Calculated properties

rhombohedral Cr1 Mg3 O6 (space group R3, rhombohedral) | optB88-vdW | unit-cell volume (hexagonal axes) 309.0 Å³ | number of atoms in the cell 30
IrPd2AgO6 (space group R3) | optB86b-vdW | unit cell volume (hexagonal axes, Z = 3) 355.2 Å³
monoclinic Co4 Mo1 (space group C2/m, monoclinic) | r2SCAN | volume of the conventional unit cell 115.8 Å³ | number of atoms in the cell 10 | volume per atom 11.58 Å³
HfNiSn (space group P63/mmc) | PBEsol | cell volume 102.3 Å³ | number of formula units Z 2 | volume per atom 17.05 Å³
trigonal B5 N8 Sb3 (space group P3m1, trigonal) | PBE+D3(BJ) | unit cell volume (Z = 1) 186.0 Å³
PuTa6Cl18 (space group R-3) | r²SCAN+U | cell volume V (hexagonal axes) 1994 Å³ | number of formula units Z 3
orthorhombic Mg5 S1 Se4 (space group Immm, orthorhombic) | PBEsol | unit cell volume 392.6 Å³ | number of atoms in the cell 20
trigonal Ge1 Te2 Zn1 (space group P3m1, trigonal) | r2SCAN | unit-cell volume (4 atoms) 114.6 Å³
rhombohedral C2 Hf1 P3 Zr4 (space group R-3m, rhombohedral) | PBE | volume of the unit cell (hexagonal axes, Z = 3) 484.4 Å³
hexagonal Al3 Ga2 Ru1 Sc3 (space group P-62m, hexagonal) | r2SCAN | unit-cell volume 158.2 Å³ | number of formula units Z 1 | volume per atom 17.58 Å³
hexagonal As1 B4 N3 (space group P-6m2, hexagonal) | PET-MAD-S 1.6+D3(BJ) (machine-learned potential) | volume of the unit cell 95.24 Å³ | number of formula units Z 1
orthorhombic C1 Sn3 (space group Imm2, orthorhombic) | r²SCAN+SOC | conventional cell volume (16 atoms) 418.1 Å³